Simulation summary

formula & space group & case & theory & result \\
\hline
2H-carborundum & P63mc & +4.5% shear deformation between [1-100] and [11-20] & PET-OMAD-S (machine-learned potential) & energy relative to the unstrained structure 12.23 meV per atom; shearing stress 8.318 GPa \\
ZrPtZn2 & Cmcm & - & r²SCAN & real part of the dielectric constant at a wavelength of 633 nm -1.5; ε″(633 nm) 19 \\